Calculated properties

formula  symmetry  theory  remark  result
a-Si₀.₆₇₁C₀.₂₄₄N₀.₀₈₅:H (18 at.% H, 2.066 g/cc)  -  r2SCAN+rVV10  a learned potential made the glass  Young's modulus 98.598 GPa; mean bond length 2.045 Å; formation energy 0.077 eV/atom; pressure -4.013 GPa
a-Si:H (9 at.% H, 2.272 g/cc)  -  r2SCAN+rVV10  a learned potential made the glass  Young's modulus 111.250 GPa; mean bond length 2.356 Å; formation energy 0.254 eV/atom; pressure 0.392 GPa
Na₅Ca₂N  R3̄m  DFT (r2SCAN)  -  Young's modulus 18 GPa
a-Si₀.₈₁₃C₀.₁₈₇:H (25 at.% H, 2.013 g/cc)  -  r2SCAN+rVV10  a learned potential made the glass  Young's modulus 81.753 GPa; mean bond length 2.232 Å; formation energy 0.198 eV/atom; pressure -1.453 GPa